DFT results

DFT-HSE06 gives spinel cobalt manganite (temperature: 300) a relative contribution of four-phonon processes to the scattering of heat-carrying modes at 300 K, from the Boltzmann transport equation with HSE06 of 5.8 % and a mean free path above which phonons carry half of the heat at 300 K (Boltzmann transport, HSE06) of 110.4 nm.